MgBeSiC2 [P3m1]
functional: r²SCAN
calculated density: 2.99 g/cc
energy relative to competing phases: 59 meV per atom
E_coh: 5.23 eV per atom

V-Ru compound VRu2 [Pnma]
functional: r²SCAN
magnetization M: 0.00 μB per atom

h-barium titanate
functional: r²SCAN
calculated density: 5.86 g/cc
energy relative to competing phases: 8 meV per atom
E_coh: 6.44 eV per atom
experiment: density 5.806 g/cm³ (hexagonal)

NiAs-type PtBi [P63/mmc], (21-30) surface
functional: r²SCAN
work function φ: 4.31 eV

magnesium scandium zirconium nitride (Mg2Sc2Zr2N3) [P-3m1]
functional: r²SCAN
remark: the magnetic order is undecided
maximum on-site magnetic moment: 0.09 μB
saturation magnetic polarisation J_s: 0.05 T
spin polarization ratio at the Fermi energy (absolute value): 34 %
min(E_non-FM) − E_FM: 3.6 meV per magnetic atom

barium platinum lead hydride (BaPtPbH2) [P63/mmc]
functional: r²SCAN
computed E_gap: 0.00 eV

Y-Pd-Zn-Ga compound YPd2ZnGa2 [P-3m1]
functional: r²SCAN
elastic tensor component C11: 192 GPa
elastic tensor component C12: 96.9 GPa
elastic tensor component C13: 69.8 GPa
elastic tensor component C33: 127 GPa
elastic tensor component C44: 33.0 GPa
elastic tensor component C14: 33.7 GPa

corundum-type Mg4Ta2O9, Ta-on-Mg antisite (Ta_Mg), crystallographic site 4d, x/a = 1/3, y/b = 2/3, z/c = 0.31
functional: r²SCAN with HSE06 band edges
(+3/+2) defect level above the top of the valence band: 4.10 eV
(+3/+2) defect level below the bottom of the conduction band: 1.86 eV
(+2/+1) defect level above the top of the valence band: 4.20 eV
(+2/+1) defect level below the bottom of the conduction band: 1.75 eV
(+1/0) defect level above the top of the valence band: 4.95 eV
(+1/0) defect level below the bottom of the conduction band: 1.01 eV

titanium tungsten cobalt silicide (Ti7WCo16Si8) [Fm-3m]
functional: r²SCAN
maximum on-site magnetic moment: 1.26 μB
saturation magnetic polarisation J_s: 0.56 T
spin polarization ratio at the Fermi energy (absolute value): 100 %
min(E_non-FM) − E_FM: 166 meV per magnetic atom

Y-Ru-Al compound YRu2Al10 [Cmcm]
functional: r²SCAN
electric field gradient V_zz at Y: -1.38 ×10²¹ V/m²
(V_xx − V_yy)/V_zz at the Y site: 0.96
electric field gradient V_zz at Ru: 1.90 ×10²¹ V/m²
(V_xx − V_yy)/V_zz at the Ru site: 0.38
magnitude of the Ru quadrupole coupling constant: 21.1 MHz
Ru NQR frequency ν_NQR (highest line): 6.18 MHz

Al2B3N5 [R3m]
functional: r²SCAN
lowest zone-center optical phonon frequency (negative if imaginary): 151.2 1/cm
orientation-averaged phonon thermal conductivity at 300 K: 71.77 W/m-K
phonon thermal conductivity perpendicular to the c-axis at 300 K: 86.65 W/m-K
average lattice thermal conductivity of the isotopically pure crystal at 300 K: 74.37 W/m-K

LuVO3 perovskite
functional: HSE
computed E_gap: 2.47 eV

La-Al compound LaAl [I4/mmm]
functional: rMGGAC
DOS within ~0.2 eV of E_F: 0.798 states/eV per atom

C8H10Br2MnN4O2 [C2/c]
functional: r²SCAN+rVV10
magnetization M: 0.00 μB per atom

Cr-Rh-Ir compound CrRhIr6 [P4/mmm], 193Ir Mössbauer effect
functional: r²SCAN
mean IS (vs. metallic Ir): 0.45 mm/s

Ni-In-Sn compound Ni9In2Sn [P4/mmm], Pd atom occupying a Ni lattice site (Pd_Ni) (site 1 of 4), substitution level 1/36
functional: MACE-MPA-0 (machine-learned potential)
ΔE_sub: -0.16 eV